Calculated properties

r2SCAN with HSE06 band edges run on ScGa₇N₈ (space group Cm, No. 8), magnesium substituting for gallium (Mg_Ga), site multiplicity 4, Wyckoff letter b, coordinates 0.25, 0.25, 0.5 (remark: further charges may be stable) finished: acceptor ionization energy (0/-1) = 0.62 eV, (0/-1) thermodynamic transition level below the conduction band edge = 2.76 eV
HSE06 run on SrY2Si3O10 (space group P-1), P on Si's site, site 2i at 0.38 0.76 0.63 finished: (+1/-1) thermodynamic transition level above the valence band edge = 5.36 eV, (+1/-1) thermodynamic transition level below the conduction band edge = 1.46 eV
r2SCAN with HSE06 band edges run on AgCu3O2 (space group R-3m), Cl on O's site (remark: further charges may be stable) finished: (+1/0) thermodynamic transition level above the valence band edge = 1.07 eV, donor ionization energy (+1/0) = 0.88 eV
HSE06 run on Li₈Nb₂O₉ (space group P1̄, No. 2), antisite niobium on the lithium sublattice (Nb_Li), crystallographic site 2i, (x, y, z) = (0.29, 0.63, 0.05) (remark: further charges may be stable) finished: (+4/+2) thermodynamic transition level above the valence band edge = 3.03 eV, (+4/+2) thermodynamic transition level below the conduction band edge = 1.91 eV, (+2/+1) thermodynamic transition level above the valence band edge = 3.91 eV, (+2/+1) thermodynamic transition level below the conduction band edge = 1.03 eV, (+1/0) thermodynamic transition level above the valence band edge = 3.95 eV, donor ionization energy (+1/0) = 0.99 eV
r2SCAN with HSE06 band edges run on Y2WO6 (space group P212121), Y vacancy, site 4a at 0.02 0.1 0.47 finished: (-2/-3) thermodynamic transition level above the valence band edge = 2.12 eV, (-2/-3) thermodynamic transition level below the conduction band edge = 2.87 eV
r2SCAN with HSE06 band edges run on Ti₂FePtSb₂ (space group I4̄2d, No. 122), selenium substituting for antimony (Se_Sb) (remark: further charges may be stable) finished: (+1/0) thermodynamic transition level above the valence band edge = 1.51 eV, donor ionization energy (+1/0) = 0.08 eV
r2SCAN with HSE06 band edges run on brownmillerite-type Sr₂In₂O₅, lithium substituting for strontium (Li_Sr) (remark: further charges may be stable) finished: acceptor ionization energy (0/-1) = 0.34 eV, (0/-1) thermodynamic transition level below the conduction band edge = 1.96 eV
HSE06 run on rock-salt BaTe (space group Fm3̄m, No. 225), sodium substituting for barium (Na_Ba) (remark: further charges may be stable) finished: (+1/-1) thermodynamic transition level above the valence band edge = 0.12 eV, (+1/-1) thermodynamic transition level below the conduction band edge = 2.18 eV
DD-RSH-CAM run on BiZn₂VO₆ (space group P1̄, No. 2), nitrogen substituting for oxygen (N_O), crystallographic site 2i, (x, y, z) = (0.44, 0.62, 0.19) finished: (+1/0) thermodynamic transition level above the valence band edge = 0.74 eV, donor ionization energy (+1/0) = 4.43 eV, acceptor ionization energy (0/-1) = 2.08 eV, (0/-1) thermodynamic transition level below the conduction band edge = 3.09 eV
HSE06 run on Mg₂VN₃ (space group Cmc2₁, No. 36), nitrogen-site vacancy (v_N), site multiplicity 8, Wyckoff letter b, coordinates 0.15, 0.18, 0.58 (remark: further charges may be stable) finished: (+2/+1) thermodynamic transition level above the valence band edge = 0.98 eV, (+2/+1) thermodynamic transition level below the conduction band edge = 2.08 eV, (+1/0) thermodynamic transition level above the valence band edge = 2.18 eV, donor ionization energy (+1/0) = 0.88 eV
r2SCAN+rVV10 with HSE06 band edges run on Sr3Al2As4 (space group C2/c), Se on As's site, site 8f at 0.16 0.08 0.57 finished: (+1/0) thermodynamic transition level above the valence band edge = 1.74 eV, donor ionization energy (+1/0) = 0.04 eV
HSE06 run on β-ZnP₂ (space group P2₁/c, No. 14), hydrogen interstitial defect (Hᵢ) finished: (+1/-1) thermodynamic transition level above the valence band edge = 0.90 eV, (+1/-1) thermodynamic transition level below the conduction band edge = 0.53 eV